Simulation summary

WSnCu6S8 [F-43m, #216] was studied in r2SCAN, where its distance to the next valence band equals 0.00 eV.
Within r2SCAN+rVV10, InZnYTe3 [Cmcm, #63] is found to have a distance to the next valence band of 0.46 eV.
SrLi2GeSe4 [I-42m, #121] was studied in r2SCAN, where its distance to the next valence band equals 0.39 eV.
Within r2SCAN, ZnLiPS4 [I-4, #82] is found to have a distance to the next valence band of 0.47 eV.